DFT results

r²SCAN+SOC run on Mg4LaGa3 (space group P4/mmm) finished: conventional cell volume = 180.3 Å³, number of atoms in the cell = 8
GFN1-xTB (tight binding) run on wurtzite GeC (space group P63mc) finished: conventional cell volume = 49.73 Å³, number of atoms in the cell = 4
PBEsol run on SrCdCu4O6 (space group Pmm2) finished: cell volume (Z = 1) = 149.3 Å³
PET-MAD-S 1.6 (machine-learned potential) run on SnScSbS4 (space group I-4m2) finished: unit cell volume (14 atoms) = 327.0 Å³
r2SCAN run on Zr6TaSbO17 (space group Ima2) finished: conventional cell volume (Z = 4) = 1096 Å³
r²SCAN+rVV10 run on Y4SbSe2 (space group Cmcm) finished: conventional cell volume = 739.8 Å³, number of atoms in the cell = 28, volume per atom = 26.42 Å³
PBEsol run on TlSbO3 (space group R-3) finished: unit-cell volume (hexagonal axes) = 429.5 Å³, number of formula units Z = 6
MACE-MPA-0+D3(BJ) (machine-learned potential) run on Ga3AlO6 (space group Cm) finished: volume of the unit cell = 206.8 Å³, number of formula units Z = 2, volume per atom = 10.34 Å³
PBEsol run on Mg2ScWS3O3 (space group P1) finished: unit-cell volume = 155.7 Å³, number of atoms in the cell = 10
optB88-vdW run on MgSc3Pt2 (space group P4/mmm) finished: cell volume V = 115.1 Å³, number of formula units Z = 1
CHGNet 0.3.0+D3(BJ) (machine-learned potential) run on W3MoS5Se3 (space group P3m1) finished: conventional cell volume = 220.2 Å³, number of formula units Z = 1
PBEsol run on Ta2MnPd9 (space group I4/mmm) (remark: not the ground state) finished: volume of the unit cell (48 atoms) = 709.5 Å³